First-principles data

* TaRu5 (P-62m, hexagonal): DFT-PBEsol volume of the conventional unit cell 83.91 Å³, number of formula units Z 1, volume per atom 13.99 Å³
* RbAgCdSe2 (I-4m2, tetragonal): PET-MAD-S 1.6 (machine-learned potential) volume of the conventional unit cell 275.9 Å³, number of atoms in the cell 10, volume per atom 27.59 Å³
* Hf3TiO8 (P-4m2, tetragonal): DFT-PBE volume of the conventional unit cell 131.6 Å³, number of formula units Z 1
* PtAl7 (Fmmm): r2SCAN+SOC volume of the conventional unit cell (Z = 4) 490.4 Å³
* Cs2CuSbSe4 (Fddd, orthorhombic): DFT-HSE06 volume of the conventional unit cell 2372 Å³, number of formula units Z 8, volume per atom 37.06 Å³
* SrYMg30O32 (P4/mmm): DFT-r2SCAN volume of the conventional unit cell 634.2 Å³, number of formula units Z 1
* Cd2STe (Pmmn): PET-MAD-S 1.6 (machine-learned potential) volume of the conventional unit cell 192.5 Å³, number of formula units Z 2
* VZn3 (Fmmm): DFT-PBEsol volume of the conventional unit cell (Z = 4) 220.0 Å³